Calculated properties

[r2SCAN+rVV10] a-Ge–As–Te–Se (32 at.% Ge, 12 at.% As, 28 at.% Te and 28 at.% Se) (remark: a learned potential made the glass; this method failed its lab check; its conductivities tend to be low): Allen-Feldman thermal conductivity (100 K) = 0.131 W/(m K), Allen-Feldman thermal conductivity (150 K) = 0.138 W/(m K), Allen-Feldman thermal conductivity (200 K) = 0.141 W/(m K), Allen-Feldman thermal conductivity (250 K) = 0.142 W/(m K), Allen-Feldman thermal conductivity (400 K) = 0.144 W/(m K), Allen-Feldman thermal conductivity (500 K) = 0.144 W/(m K)